First-principles data

Crystal	Symmetry	Case	Theory	Remark	Result
BiSe2	C2/m, #12	substitutional arsenic impurity at the selenium site (AsSe), 4i, frac. coords. 0.39 0 0.93, growth conditions minimizing the defect's E_form	r2SCAN+rVV10 with HSE06 band edges	-	formation energy with Fermi level at valence band top (charge +3) 0.10 eV; formation energy with Fermi level at valence band top (charge +2) 1.02 eV; formation energy with Fermi level at valence band top (charge +1) 1.20 eV; formation energy with Fermi level at valence band top (charge -1) 1.65 eV
BiIn3S4	Cc, #9	indium self-interstitial (In_i), under the most favorable growth conditions for the defect	r2SCAN+rVV10 with HSE06 band edges	-	formation energy with Fermi level at valence band top (charge +1) -0.12 eV; formation energy with Fermi level at valence band top (charge 0) 1.07 eV
modified spinel Mg2SiO4	-	magnesium-on-silicon antisite (MgSi), under the most favorable growth conditions for the defect	r2SCAN with HSE06 band edges	further charges may be stable	formation energy with Fermi level at valence band top (charge -1) 5.08 eV; formation energy with Fermi level at valence band top (charge -2) 7.92 eV
KCdSb	P4/nmm, #129	cadmium-on-potassium antisite (CdK), under the most favorable growth conditions for the defect	r2SCAN+rVV10 with HSE06 band edges	-	formation energy with Fermi level at valence band top (charge +1) 0.62 eV; formation energy with Fermi level at valence band top (charge 0) 0.90 eV; formation energy with Fermi level at valence band top (charge -1) 1.25 eV